Simulation summary

orthorhombic SrLa5Au6 [Cmmm, no. 65] by r2SCAN -> volume of the conventional unit cell (24 atoms) 646.8 Å³